| formula | space group | theory | result |
|---|---|---|---|
| FeOF | No. 4 | r²SCAN+U | mean Bader charge (Fe) 1.99 e; mean Bader charge (O) -1.20 e; mean Bader charge (F) -0.79 e |
| GaAu₂Pd₄ | No. 1 | r2SCAN | mean Bader charge (Pd) -0.10 e; mean Bader charge (Au) -0.15 e; mean Bader charge (Ga) 0.73 e |
| Al₂Au₃Mg | No. 123 | r2SCAN | mean Bader charge (Mg) 1.63 e; mean Bader charge (Au) -1.77 e; mean Bader charge (Al) 1.84 e |
| TlRbTe₅ | No. 8 | r²SCAN+rVV10 | mean Bader charge (Rb) 0.78 e; mean Bader charge (Tl) 0.50 e; mean Bader charge (Te) -0.26 e |
| ScKP₂S₆ | No. 43 | r²SCAN+rVV10 | mean Bader charge (K) 0.83 e; mean Bader charge (Sc) 1.87 e; mean Bader charge (P) 1.32 e; mean Bader charge (S) -0.89 e |
| ZnCo₆Zr₅ | No. 71 | r2SCAN | mean Bader charge (Zr) 1.40 e; mean Bader charge (Co) -1.15 e; mean Bader charge (Zn) -0.09 e |
| BiMnO3 | P21/c | r²SCAN+U | mean Bader charge (Bi) 1.94 e; mean Bader charge (Mn) 1.81 e; mean Bader charge (O) -1.25 e |
| KTa(PO4)2 | P-3 | r2SCAN | mean Bader charge (K) 0.92 e; mean Bader charge (Ta) 3.16 e; mean Bader charge (P) 3.89 e; mean Bader charge (O) -1.48 e |
| AlAu₂MgCa | No. 119 | r2SCAN | mean Bader charge (Ca) 1.46 e; mean Bader charge (Mg) 1.55 e; mean Bader charge (Au) -2.19 e; mean Bader charge (Al) 1.37 e |
| RhNiCdF₆ | No. 163 | r²SCAN+U | mean Bader charge (Cd) 1.55 e; mean Bader charge (Ni) 1.50 e; mean Bader charge (Rh) 1.28 e; mean Bader charge (F) -0.72 e |
| ScMgCuS₃ | No. 11 | r2SCAN | mean Bader charge (Cu) 0.34 e; mean Bader charge (Mg) 1.72 e; mean Bader charge (Sc) 1.84 e; mean Bader charge (S) -1.30 e |
| MnSb2S4 | Pnma | r2SCAN | mean Bader charge (Mn) 1.28 e; mean Bader charge (Sb) 1.25 e; mean Bader charge (S) -0.95 e |